Computed values

MACE-MPA-0 (machine-learned potential) predicts that Cd2HgO3 (C2/m, monoclinic) has a cell volume of 339.4 Å³ and a number of atoms in the cell of 24. DFT (LDA) gives double perovskite Cs2AgAuCl6 (I4/mmm, tetragonal) a cell volume of 525.8 Å³ and a number of atoms in the cell of 20. DFT (r2SCAN) gives MoGa2 (Cmcm) a cell volume of 181.1 Å³ and a number of formula units Z of 4. r2SCAN+rVV10 gives C13H18BrNO2 (P-1) a cell volume of 627.9 Å³ and a number of atoms in the cell of 70.